PBEsol, at 300 K with vibrations, on the crystal relaxed again in that predicts that cubic Li (lithium) [Im3̄m] has a cell volume V (2 atoms) of 42.30 Å³. r²SCAN gives monoclinic Ag₉Ge₂O₈I [C2/m] a cell volume V of 664.0 Å³ and a number of atoms in the cell of 40. r²SCAN gives trigonal SrLa₂SnTe₂ [P3̄m1] a cell volume V of 218.3 Å³, a number of formula units Z of 1 and a volume per atom of 36.38 Å³. r²SCAN+rVV10 gives monoclinic RbKMoSe₄ [P2₁/m] a cell volume V (14 atoms) of 442.0 Å³. r²SCAN+D4 gives cubic TaOF₃ (tantalum oxytrifluoride) [I4̄3m] a cell volume V of 546.4 Å³ and a number of atoms in the cell of 40. PBEsol gives monoclinic PdRu₃GeSi₃ [Pm] a cell volume V of 110.7 Å³, a number of formula units Z of 1 and a volume per atom of 13.83 Å³. LDA predicts that tetragonal Zr₂In [I4/mmm] has a cell volume V (6 atoms) of 127.7 Å³ and a volume per atom of 21.29 Å³. r²SCAN predicts that rhombohedral AgPb₂IrO₆ [R3] has a cell volume V (hexagonal axes) of 424.5 Å³ and a number of formula units Z of 3.